## rhombohedral Ba₃TiMoO₈ (No. 160)
r2SCAN shifted to the HSE06 gap results
onset of direct absorption at 1 per μm: 4.22 eV
theoretical onset above band gap: 0.06 eV
onset of direct absorption at 10 per μm: 5.76 eV
direct absorption at 589 nm: 0.00 per μm
efficiency of an ideal solar cell 0.5 μm thick by direct absorption: 0.0 %

## monoclinic BaAs₂O₆ (No. 15)
r2SCAN shifted to the HSE06 gap results
onset of direct absorption at 1 per μm: 5.41 eV
theoretical onset above band gap: 0.41 eV
onset of direct absorption at 10 per μm: 6.25 eV
direct absorption at 589 nm: 0.00 per μm
efficiency of an ideal solar cell 0.5 μm thick by direct absorption: 0.0 %

## rhombohedral K₄Er₃InO₈ (No. 166)
r2SCAN shifted to the HSE06 gap results
remark: 4f levels left out
onset of direct absorption at 1 per μm: 4.60 eV
theoretical onset above band gap: 0.07 eV
onset of direct absorption at 10 per μm: 5.50 eV
direct absorption at 589 nm: 0.00 per μm
efficiency of an ideal solar cell 0.5 μm thick by direct absorption: 0.0 %

## LiZnVF6 (P321)
r2SCAN+U shifted to the HSE06 gap results
onset of direct absorption at 1 per μm: 3.74 eV
theoretical onset above band gap: 0.05 eV
onset of direct absorption at 10 per μm: 7.20 eV
direct absorption at 589 nm: 0.00 per μm
efficiency of an ideal solar cell 0.5 μm thick by direct absorption: 0.3 %